Computed values

Calculations on orthorhombic lanthanum titanium trioxide (Pnma) with r²SCAN yield a visible light transmission (VLT) at 10 nm film thickness of 77 %, a Q_LSP (−ε′/ε″) at 633 nm of 0.00, an optical reflectivity at a wavelength of 633 nm of 15 %, a polarization contrast in reflectance at 633 nm of 4 points and an a* minus b* in the CIE L*a*b* colour space of -11.7.